ZrPdIn2 in P4/mmm was studied in DFT-r2SCAN, where its energy above hull equals 44 meV/atom, its cohesive energy equals 4.17 eV/atom, its states at Fermi level equals 0.37 per eV per atom, its unenhanced Sommerfeld coefficient equals 3.44 mJ/(mol K²) and its density equals 9.03 g/cm³.